1. Heusler Ni2MnSb [Fm-3m]: r²SCAN absorption of a small sphere in water (400 to 700 nm) 13 μm²/μm³, absorption of a small sphere in water (700 to 1350 nm) 9.2 μm²/μm³
2. Ni8GaSi2 [C2/m]: r²SCAN absorption of a small sphere in water (400 to 700 nm) 23 μm²/μm³, absorption of a small sphere in water (700 to 1350 nm) 5.1 μm²/μm³
3. Zr2Cu3Al [P63/mmc]: r²SCAN absorption of a small sphere in water (400 to 700 nm) 19 μm²/μm³, absorption of a small sphere in water (700 to 1350 nm) 4.5 μm²/μm³
4. La6SbSe2S3 [C2/m]: r2SCAN+rVV10 absorption of a small sphere in water (400 to 700 nm) 21 μm²/μm³, absorption of a small sphere in water (700 to 1350 nm) 21 μm²/μm³